First-principles data

r²SCAN gives the (0001) surface of Sc4ZrP5 (space group P63/mmc) a surface energy per unit area of 1.81 J m⁻². r²SCAN predicts that Sc4CoCu2Al (space group R-3m) has a magnetic moment of 0.00 μB/atom.